- tetragonal Bi₂CuO₄ (I4cm): r2SCAN meta-GGA vibrational Helmholtz energy A_vib at 50 K 55 meV/atom, vibrational Helmholtz energy A_vib at 100 K 51 meV/atom, vibrational Helmholtz energy A_vib at 200 K 38 meV/atom, vibrational Helmholtz energy A_vib at 298 K 16 meV/atom, vibrational Helmholtz energy A_vib at 600 K -90 meV/atom, vibrational Helmholtz energy A_vib at 1000 K -287 meV/atom